DFT results

We ran r2SCAN+U on V2OF5 [P1] (at 300 K) and found that its 50% quantile of the κL-weighted phonon frequency distribution for a 100 nm grain size is 96 cm^-1 and its 90% quantile of the κL-weighted phonon frequency distribution for a 100 nm grain size is 282 cm^-1.
When Ag6SnTe4 [Fmm2] is calculated with r2SCAN+rVV10, the volume is 25.1 Å³/atom.
When V6CP2 [C2/m] is calculated with r2SCAN, the volume is 11.9 Å³/atom.
When V_Se⁰ in Rb3TaS2Se2 [Fmm2] (32-atom cell) is calculated with r2SCAN, the mean outward relaxation of the nearest neighbours around the defect is 0.257 Å and the largest displacement of a host atom is 0.368 Å.
When InBr3 (indium tribromide) [C2/m] is calculated with r2SCANh, the calculated smallest direct band-gap energy Eg,dir is 4.00 eV.
When Cs3KAg2H6 [P-3m1] is calculated with HSE06, the calculated energy gap is 3.09 eV.
We ran r2SCAN+D4 on Ga5P3Sb2 [I-4m2] and found that its volume is 23.1 Å³/atom.
When NH4CH2NS2 [Pca21] is calculated with r2SCAN+rVV10, the B/G is 1.96, the longitudinal elastic wave velocity (vl) is 4.18 km s⁻¹, the transverse speed of sound is 2.30 km s⁻¹, the average sound velocity is 2.57 km s⁻¹, the Debye temp. is 346 K and the κL,min is 1.0 W m⁻¹ K⁻¹.
We ran r2SCAN on MnZr3Se6 [R-3] and found that its shear modulus is 35.5 GPa, its Young's modulus is 86.8 GPa, its lateral contraction ratio ν is 0.22, its ρ is 5.70 g cm⁻³, its bulk modulus under hydrostatic loading is 51.1 GPa and its universal elastic anisotropy (AU) is 0.37.
We ran r2SCAN+rVV10 with HSE06 band edges on Al_Zn in CdZnTe2 [P3m1] (in the growth that favours it most) and found that its energy of defect formation with the Fermi level at the gap centre is 0.13 eV.
When BaCa3Si8 [R32] is calculated with HISS, the volume is 22.3 Å³/atom.
We ran r2SCAN on P2Te2O9 [Cc] (at 600 K) and found that its 50% thermal conductivity accumulation frequency is 42 cm^-1 and its 90% thermal conductivity accumulation frequency is 195 cm^-1.
When LaPt3Ga4 [P4/mmm] is calculated with PET-OMAD-S (machine-learned potential), the minimum optical phonon frequency ω_min at the Γ point (imaginary modes negative) is 44.80 cm^-1.
We ran r2SCAN on SnGe14Si [P3m1] and found that its calculated E_LUMO − E_HOMO is 0.000 eV.
We ran r2SCAN+rVV10 on C26H22MnN12 [P-1] and found that its separation of the two highest valence bands in the VBM spin channel is 0.16 eV and its absolute energy difference between the majority- and minority-spin VBMs is 1.39 eV.
When Sn-119 Mossbauer data on Mg5Ga4Sn [P4/mmm] is calculated with r2SCAN, the isomer shift at Sn nuclei (CaSnO3 or SnO2 standard) is 2.38 mm/s, the Mössbauer quadrupole splitting of tin is 0.62 mm/s, the zz component of the Sn electric-field-gradient tensor in its principal axis system is -7.46 ×10²¹ V/m² and the asymmetry parameter of the electric field gradient at Sn is 0.00.